Calculated properties

Formula & Symmetry & Case & Functional & Total magnetic moment per atom [μB per atom] \\
\hline
orthorhombic Bi2NiO8Sb & Cmmm & - & r2SCAN+U & 0.0 \\
hexagonal Co3SiU2 & P6_3/mmc & (10-10) slab, 13.1 Å thick film & optPBE-vdW & 0.1 \\